According to r2SCAN with HSE06 band edges, an O-on-I antisite in tetragonal Bi2DyIO4 (space group P4/mmm) (in the growth limit that most favours this defect) has a formation energy for EF in the middle of the band gap of 0.81 eV.
At the r2SCAN+rVV10 with HSE06 band edges level, a F-on-Bi antisite in monoclinic BiCa2F (space group P21/c) (in the growth limit that most favours this defect) (remark: further charges may be stable) shows a formation energy for EF in the middle of the band gap of 1.33 eV.
At the r2SCAN with HSE06 band edges level, substitutional Mg on the Cu site in hexagonal AgAl2CuO4 (space group P-6m2) (in the growth limit that most favours this defect) shows a formation energy for EF in the middle of the band gap of 2.68 eV.
At the r2SCAN with HSE06 band edges level, substitutional Bi on the Pb site in palmierite (K2O8PbS2) (in the growth limit that most favours this defect) (remark: further charges may be stable) shows a formation energy for EF in the middle of the band gap of 0.35 eV.
According to r2SCAN+rVV10 with HSE06 band edges, a Zn-on-Tm antisite in orthorhombic CsTe3TmZn (space group Cmcm) (in the growth limit that most favours this defect) (remark: further charges may be stable) has a formation energy for EF in the middle of the band gap of 0.49 eV.
At the r2SCAN with HSE06 band edges level, substitutional F on the O site in rhombohedral ordered LiTa0.75Nb0.25O3 (space group R3) (Wyckoff site 9b, x = 0.05, y = 0.7, z = 0.36, growth conditions minimizing the defect formation energy) (remark: further charges may be stable) shows a formation energy for EF in the middle of the band gap of -0.82 eV.
At the r2SCAN with HSE06 band edges level, Ti vacancy in HfTiO4 (space group P2/c) (in the growth that favours it most) shows a formation energy for EF in the middle of the band gap of 4.35 eV.
According to r2SCAN with HSE06 band edges, substitutional Al on the Mg site in orthorhombic ordered MgGe0.5Si0.5N2 (space group Pmn21) (in the growth limit that most favours this defect) has a formation energy for EF in the middle of the band gap of 0.55 eV.
At the r2SCAN with HSE06 band edges level, N on O's site in Mg3ZnO4 (space group Pmmm) (site 2s at 0.5 0 0.24, in the growth that favours it most) shows a formation energy for EF in the middle of the band gap of 2.56 eV.
At the r2SCAN+rVV10 with HSE06 band edges level, substitutional Al on the Zn site in tetragonal ordered Mg0.5Zn0.5SnAs2 (space group I-4) (in the growth limit that most favours this defect) shows a formation energy for EF in the middle of the band gap of -0.03 eV.
According to r2SCAN with HSE06 band edges, substitutional Zr on the La site in tetragonal As2LaO2YZn2 (space group P4mm) (in the growth limit that most favours this defect) has a formation energy for EF in the middle of the band gap of 0.68 eV.
According to r2SCAN with HSE06 band edges, a Mg-on-Te antisite in monoclinic MgO4Te (space group P2/c) (chemical potentials set by the host's decomposition products) (remark: further charges may be stable) has a formation energy for EF in the middle of the band gap of 6.36 eV.
At the r2SCAN with HSE06 band edges level, a native K interstitial in triclinic K2Zn(H2P2O7)2·2H2O (space group P-1) (in the growth limit that most favours this defect) shows a formation energy for EF in the middle of the band gap of 1.99 eV.
According to r2SCAN with HSE06 band edges, a Cu-site vacancy in monoclinic ordered CuBSe0.5S1.5 (space group C2) (in the growth limit that most favours this defect) has a formation energy for EF in the middle of the band gap of -0.49 eV.
According to r2SCAN with HSE06 band edges, a Te-site vacancy in tetragonal O3PbTe (in the growth limit that most favours this defect) (remark: further charges may be stable) has a formation energy for EF in the middle of the band gap of 3.89 eV.
According to r2SCAN with HSE06 band edges, substitutional N on the S site in chalcopyrite BCuS2 (in the growth limit that most favours this defect) (remark: further charges may be stable) has a formation energy for EF in the middle of the band gap of 2.03 eV.
At the r2SCAN with HSE06 band edges level, substitutional F on the O site in high-temperature clinoenstatite (MgO3Si) (Wyckoff position 8f (0.12, 0.25, 0.16), at the chemical potential limit most favorable to the defect) shows a formation energy for EF in the middle of the band gap of 0.49 eV.
At the r2SCAN with HSE06 band edges level, Ho on Y's site in Y(BH4)3 (space group Fm-3c) (in equilibrium with the phases into which the crystal would decompose) (remark: further charges may be stable) shows a formation energy for EF in the middle of the band gap of 0.10 eV.
According to r2SCAN with HSE06 band edges, Mg vacancy in Mg3SeS2 (space group Immm) (site 2a at 0 0 0, in the growth that favours it most) (remark: further charges may be stable) has a formation energy for EF in the middle of the band gap of 0.40 eV.
According to r2SCAN with HSE06 band edges, Co in an interstitial position in cubic MgO (space group Fm-3m) (in the growth limit that most favours this defect) (remark: further charges may be stable) has a formation energy for EF in the middle of the band gap of 7.91 eV.
According to r2SCAN with HSE06 band edges, substitutional Si on the B site in rhombohedral B6HfO18Sr7 (space group R-3) (in the growth limit that most favours this defect) has a formation energy for EF in the middle of the band gap of 0.43 eV.
According to r2SCAN with HSE06 band edges, Li in an interstitial position in B3 MgS (in the growth limit that most favours this defect) has a formation energy for EF in the middle of the band gap of -0.54 eV.
At the r2SCAN with HSE06 band edges level, a native O interstitial in cubic O8SnTe3 (space group Ia-3) (in the growth limit that most favours this defect) shows a formation energy for EF in the middle of the band gap of 2.14 eV.
At the r2SCAN with HSE06 band edges level, substitutional Pb on the Bi site in orthorhombic Ag2BiSbSe4 (space group Imma) (in the growth limit that most favours this defect) shows a formation energy for EF in the middle of the band gap of -0.17 eV.